Calculated properties

compound  space group  functional  result
hR24-WB₃  R-3m  DFT-r2SCAN  unit cell volume (hexagonal axes, Z = 6) 219.3 Å³
LiAg₂Al  P4/mmm  DFT-r2SCAN  conventional cell volume (4 atoms) 62.41 Å³
Ba₅La₃Se₈  R-3m  r²SCAN+rVV10  cell volume V (hexagonal axes) 1556 Å³; number of formula units Z 3
rock-salt CaO  Fm-3m  HSEsol  volume of the unit cell 107.4 Å³; number of atoms in the cell 8; volume per atom 13.42 Å³
SrGaSnH  P3m1  PBE+D3(BJ)  conventional cell volume (Z = 1) 87.02 Å³
Rh2NiCu4  I4/mmm  r²SCAN+rVV10  unit-cell volume 185.7 Å³; number of formula units Z 2; volume per atom 13.26 Å³
Ca₃Zn  Pnma  PET-MAD-S 1.6 (machine-learned potential)  unit-cell volume 546.2 Å³; number of formula units Z 4
ScBe₂Si₂  I4/mmm  DFT-r2SCAN  cell volume (Z = 2) 135.9 Å³; volume per atom 13.59 Å³
Ag₂HfVO₅  P-3  r²SCAN+U  unit cell volume 1161 Å³; number of formula units Z 8
Tl₃AsO₃  R3m  TPSS  cell volume (hexagonal axes, Z = 3) 447.1 Å³
LiAg3  Pm-3m  MS-PBEl  conventional cell volume (Z = 1) 65.65 Å³
TaWCu2Rh2  Imm2  r²SCAN+SOC  conventional cell volume 168.2 Å³; number of formula units Z 2